First-principles data

FeSn15Te16 (space group Fmm2)
functional: r2SCAN+rVV10
E_form: -0.24 eV atom⁻¹

amorphous As13Se56Te31
functional: r2SCAN+rVV10
remark: a learned potential made the glass; this method failed its lab check; its conductivities tend to be low
harmonic (Allen-Feldman) thermal conductivity at 100 K: 0.127 W m-1 K-1
harmonic (Allen-Feldman) thermal conductivity at 150 K: 0.132 W m-1 K-1
harmonic (Allen-Feldman) thermal conductivity at 200 K: 0.134 W m-1 K-1
harmonic (Allen-Feldman) thermal conductivity at 250 K: 0.135 W m-1 K-1
harmonic (Allen-Feldman) thermal conductivity at 400 K: 0.136 W m-1 K-1
harmonic (Allen-Feldman) thermal conductivity at 500 K: 0.136 W m-1 K-1

Ca₅Ag (space group P4/mmm), (110) surface, film 8.0 angstroms in thickness
functional: r2SCAN+SOC
electron work function: 2.80 eV

Sc₆Bi₂SbTe₃ (space group C2/m), (001) in-plane biaxial strain of -4.5%
functional: MS1
DOS within ~0.4 eV of EF: 0.491 states/eV per atom